Calculated properties

Ca₂CuPBr₂ (P6₃/mmc) by r2SCAN+rVV10 => volume of the unit cell (Z = 2) 294.6 Å³
GdAgSe₂ (R-3m) by r2SCAN meta-GGA => volume of the unit cell (hexagonal axes) 294.0 Å³, number of formula units Z 3
FeCo₇ (Fm-3m) by PET-OMat-S (machine-learned potential) => volume of the unit cell (32 atoms) 351.0 Å³
PrNi2P2 (I4/mmm) by r2SCAN meta-GGA => volume of the unit cell 150.3 Å³, number of formula units Z 2
Pt₃InAl₂ (P6/mmm) by r2SCAN meta-GGA => volume of the unit cell (6 atoms) 108.7 Å³
Sc₃In₅ (Cmmm) by r2SCAN meta-GGA => volume of the unit cell 360.0 Å³, number of formula units Z 2
WAg₃ (I4/mmm) by DFT (PBE) => volume of the unit cell (8 atoms) 136.0 Å³, volume per atom 17.00 Å³
Y6Mg3ZnGa2 (Cm) by r2SCAN meta-GGA => volume of the unit cell 594.9 Å³, number of formula units Z 2
simple cubic Bi by revPBE+D3 => volume of the unit cell (1 atom) 34.23 Å³, volume per atom 34.23 Å³
Zn₄TeCl₆ (R3) by r2SCAN+rVV10 => volume of the unit cell (hexagonal axes) 875.2 Å³, number of formula units Z 3
LaNi₂S₄ (I4₁/a) by r2SCAN meta-GGA => volume of the unit cell (Z = 4) 544.2 Å³, volume per atom 19.44 Å³
TaW₃S₈ (Pmm2) by r2SCAN+D3(BJ) => volume of the unit cell 219.1 Å³, number of formula units Z 1, volume per atom 18.26 Å³
TaNbO₂F₆ (C2) by r2SCAN+rVV10 => volume of the unit cell 533.2 Å³, number of atoms in the cell 40, volume per atom 13.33 Å³
MnNiAl₂ (P4/mmm) by HSE06 hybrid DFT => volume of the unit cell 53.53 Å³, number of formula units Z 1, volume per atom 13.38 Å³
Pb3ZrHf2O9 (Cmmm) by DFT (PBEsol) => volume of the unit cell (Z = 2) 420.1 Å³, volume per atom 14.00 Å³
ferroelectric LiNbO₃ (R3c) by HSEsol => volume of the unit cell (hexagonal axes, Z = 6) 308.4 Å³
BaSrSiO₄ (Cmc2₁) by r2SCAN meta-GGA => volume of the unit cell 433.7 Å³, number of atoms in the cell 28, volume per atom 15.49 Å³
Li₃MoO₄(OH) (P-1) by r2SCAN meta-GGA => volume of the unit cell (Z = 2) 181.6 Å³, volume per atom 9.080 Å³
Zr₅Se₆Te₄ (P-3m1) by rVV10 => volume of the unit cell (15 atoms) 421.8 Å³
AgInS2 (Pna21) by r2SCAN meta-GGA => volume of the unit cell 394.2 Å³, number of formula units Z 4
LiTeO3F (C2/m) by HSE06+D3(BJ) => volume of the unit cell 337.3 Å³, number of atoms in the cell 24
NaLiCu₂Te₂ (P-3m1) by DFT (PBE) => volume of the unit cell (6 atoms) 129.0 Å³
ScZnTlC₂ (P-4m2) by DFT (PBE) => volume of the unit cell 85.50 Å³, number of atoms in the cell 5, volume per atom 17.10 Å³
Ti2Ta4Nb5 (P-1) by r2SCAN+rVV10 => volume of the unit cell 194.6 Å³, number of atoms in the cell 11, volume per atom 17.69 Å³
CaWF₆ (Fm-3m) by r2SCAN-L => volume of the unit cell (Z = 4) 598.4 Å³
TiRhP (Pnma) by PET-OMat-S (machine-learned potential) => volume of the unit cell 166.3 Å³, number of formula units Z 4
Hf3Si3N8 (P-6) by PET-OMat-S+D3(BJ) (machine-learned potential) => volume of the unit cell (Z = 1) 187.6 Å³
Ta₂GeC (P6₃/mmc) by WC => volume of the unit cell 112.6 Å³, number of atoms in the cell 8
CdHgSe₂ (Pmn2₁) by r2SCAN meta-GGA => volume of the unit cell (8 atoms) 233.5 Å³
B₂AlN₃ (I-4m2) by rSCAN => volume of the unit cell (12 atoms) 87.01 Å³
Zr₂TaBi (P4/mmm) by OFR2 => volume of the unit cell 85.82 Å³, number of atoms in the cell 4
plattnerite (PbO₂) by r2SCAN+SOC => volume of the unit cell (Z = 2) 85.59 Å³